First-principles data

LiYS2 (#166); SCAN; conventional cell volume (hexagonal axes): 242.3 Å³; number of formula units Z: 3; volume per atom: 20.20 Å³
Sr2SbBr (#141); vdW-DF2; conventional cell volume: 612.9 Å³; number of formula units Z: 4
NbV2C3 (#71); DFT (PBE); conventional cell volume (Z = 2): 118.8 Å³
Mo2HfCN2 (I4/mmm); DFT (PBEsol); conventional cell volume (12 atoms): 127.0 Å³
Hf2TaTi3N6 (R32); DFT (PBEsol); conventional cell volume (hexagonal axes, 36 atoms): 368.0 Å³
Sc6CuTeSe (P-6); DFT (r2SCAN); conventional cell volume: 188.0 Å³; number of atoms in the cell: 9; volume per atom: 20.89 Å³
CaLuAgTe3 (#44); DFT (r2SCAN); conventional cell volume: 359.3 Å³; number of atoms in the cell: 12; volume per atom: 29.94 Å³
Ni7Cd (Fm-3m); MACE-MPA-0 (machine-learned potential); conventional cell volume: 382.4 Å³; number of formula units Z: 4; volume per atom: 11.95 Å³